Computed values

Compound & Space group & Functional & Result \\
\hline
rock-salt stannous telluride & #225 & BEEF-vdW & unit cell volume (8 atoms) 272.6 Å³ \\
C10H6Se2 & P-1 & HSE06+D3 & unit cell volume (Z = 2) 440.3 Å³; volume per atom 12.23 Å³ \\
Y2MgRu2 & C2/c & DFT-r2SCAN & unit cell volume 425.8 Å³; number of atoms in the cell 20; volume per atom 21.29 Å³ \\
Tl2SnMg2Te4 & #12 & MS1 & unit cell volume 607.1 Å³; number of formula units Z 2; volume per atom 33.73 Å³ \\
NdPd2Sn2 & #139 & MACE-MPA-0 (machine-learned potential) & unit cell volume (Z = 2) 230.7 Å³ \\
HfMoNi2Ge4 & #99 & PET-OMat-S (machine-learned potential) & unit cell volume (Z = 1) 121.7 Å³; volume per atom 15.21 Å³ \\
MgGa & #187 & r2SCAN+SOC & unit cell volume 38.63 Å³; number of formula units Z 1 \\
AgCd2InSe2S2 & #42 & DFT-r2SCAN & unit cell volume (Z = 4) 852.9 Å³ \\